## cesium beryllium phosphide (Cs<sub>4</sub>BeP<sub>2</sub>) (No. 166)
MS2 results
cell volume V (hexagonal axes, 21 atoms): 851.2 Å³

## B<sub>3</sub>N<sub>3</sub>Sb<sub>2</sub> (No. 150)
r2SCAN+rVV10 results
cell volume V: 142.1 Å³
number of atoms in the cell: 8

## Pd-In compound PdIn (No. 221)
DFT (r2SCAN) results
cell volume V: 34.88 Å³
number of atoms in the cell: 2

## lead thallium tantalum oxide (Pb<sub>2</sub>TlTaO<sub>6</sub>) (No. 225)
PW91 results
cell volume V: 593.5 Å³
number of atoms in the cell: 40
volume per atom: 14.84 Å³

## Ta3Mn (P4/mmm)
DFT (r2SCAN) results
unit-cell volume: 64.60 Å³
number of atoms in the cell: 4

## AsSbSeTe<sub>2</sub> (No. 8)
PBE+D3(BJ) results
unit cell volume (Z = 4): 546.7 Å³

## stannite CCdTS
B1WC results
cell volume (Z = 2): 330.7 Å³

## potassium iron oxide (K<sub>2</sub>Fe<sub>6</sub>O<sub>11</sub>) (No. 1)
r2SCAN+U results
cell volume V: 271.9 Å³
number of atoms in the cell: 19

## H<sub>4</sub>I<sub>3</sub>NNa<sub>2</sub> (No. 44)
DFT (r2SCAN) results
conventional cell volume: 471.0 Å³
number of atoms in the cell: 20
volume per atom: 23.55 Å³

## TiPN3 (Cc)
DFT (r2SCAN) results
cell volume V: 265.2 Å³
number of atoms in the cell: 20
volume per atom: 13.26 Å³

## R8 germanium
MACE-MPA-0 (machine-learned potential) results
unit-cell volume (hexagonal axes, 24 atoms): 518.4 Å³
volume per atom: 21.60 Å³

## Cu-Al compound CuAl (No. 191)
hybrid DFT (HSE06) results
conventional cell volume (Z = 3): 91.17 Å³

## Br<sub>5</sub>Cd<sub>3</sub>I (No. 31)
HSE06+D3 results
volume of the conventional unit cell: 526.3 Å³
number of atoms in the cell: 18

## magnesium molybdenum sulfide (MgMoS<sub>4</sub>) (No. 12)
vdW-DF3-opt2 results
cell volume: 559.9 Å³
number of atoms in the cell: 24

## AgF<sub>6</sub>KMgRb (No. 99)
DFT (r2SCAN) results
conventional cell volume (Z = 1): 148.3 Å³

## actinium indium sulfide (AcInS<sub>2</sub>) (No. 11)
DFT (r2SCAN) results
cell volume: 210.1 Å³
number of atoms in the cell: 8

## Ru-Ir compound Ru<sub>2</sub>Ir (No. 15)
optB88-vdW results
cell volume: 169.2 Å³
number of atoms in the cell: 12

## Hf8Pt (I4/mmm)
DFT (r2SCAN) results
volume of the unit cell: 376.9 Å³
number of formula units Z: 2

## HLaTe<sub>2</sub> (No. 11)
SevenNet-0 (machine-learned potential) results
remark: doubtful: it relaxed to a cell whose proportions differ from the given one's by over 8%
volume of the conventional unit cell: 252.2 Å³
number of formula units Z: 2

## Ag2HgSnS4 (I-42m)
optB86b-vdW results
unit cell volume (16 atoms): 395.4 Å³
volume per atom: 24.71 Å³

## Ta-Co-Sn compound TaCoSn (No. 189)
DFT (r2SCAN) results
volume of the conventional unit cell (9 atoms): 145.0 Å³

## ZrSiO4 (P63mc)
GAM results
unit cell volume: 279.7 Å³
number of atoms in the cell: 12

## iron cadmium nitride (Fe<sub>7</sub>CdN<sub>2</sub>) (No. 123)
DFT (r2SCAN) results
volume of the conventional unit cell (10 atoms): 115.0 Å³

## thallium lanthanum sulfide (TlLa<sub>5</sub>S<sub>8</sub>) (No. 82)
DFT (r2SCAN) results
unit cell volume: 690.5 Å³
number of formula units Z: 2